First-principles data

When YSn2 (space group Cmcm) is calculated with DFT-PBEsol, the volume of the conventional unit cell (Z = 4) is 303.4 Å³ and the volume per atom is 25.28 Å³.
We ran DFT-PBE on SrCd2Si2 (space group No. 164) and found that its unit-cell volume (Z = 1) is 128.4 Å³.